Ba2FeSbS5 in Pnma; r²SCAN+rVV10; modulus of rigidity 19.7 GPa; Young's modulus E 49.4 GPa; Poisson's ratio 0.26; ρ 4.27 g/cc; modulus of hydrostatic compression 33.5 GPa; universal elastic anisotropy index 0.62